DFT results

Sr9Mg4AgBi9 (space group Pmc21)
functional: r²SCAN+rVV10
mean atomic volume: 33.8 Å³/atom

(0001)-oriented tellurium surface (space group P3121), 4.0 Å film
functional: PBEsol
remark: doubtful
WF: 4.09 eV
experimental value: Te (P3121): work function = 4.8 eV (photoelectric)

ScIn3S6 (space group R32), R32 order with 50% unlike pairs
functional: vdW-DF-cx
remark: doubtful: it includes the strain energy of another functional's geometry
energy difference ΔE with respect to the R3 ordered configuration: 2.632 meV per atom

Ti3Co4Cu (space group R-3m)
functional: r2SCAN
electronic DOS at the Fermi energy: 0.43 per eV per atom